DFT results

Crystal & Symmetry & Method & Remark & Result \\
\hline
InAlSe2 & C2/c & vdW-DF-C09 & doubtful & conventional cell volume 401.4 Å³; number of formula units Z 4; volume per atom 25.09 Å³ \\
Cu₂Ga₂S₃Se & C2 & PET-OMAD-S+D3(BJ) (machine-learned potential) & - & conventional cell volume 294.9 Å³; number of formula units Z 2 \\
Hf₄Mo & R-3m & PBEsol & - & conventional cell volume (hexagonal axes, Z = 3) 299.5 Å³ \\
BaCaSiSeS3 & Pnma & r2SCAN & - & conventional cell volume 791.0 Å³; number of atoms in the cell 28 \\
Sn₄PbHgSe₆ & C2/m & MS-B86bl & - & conventional cell volume 651.7 Å³; number of atoms in the cell 24 \\
Heusler Ni₂MnSn & Fm-3m & AM05 & - & conventional cell volume (Z = 4) 211.4 Å³ \\
Mn₂Fe & C2/m & MEAM (force field) & - & conventional cell volume 146.2 Å³; number of atoms in the cell 12; volume per atom 12.18 Å³ \\
NaZr₂CS₂ & P-3m1 & r2SCAN & - & conventional cell volume (6 atoms) 102.7 Å³; volume per atom 17.12 Å³ \\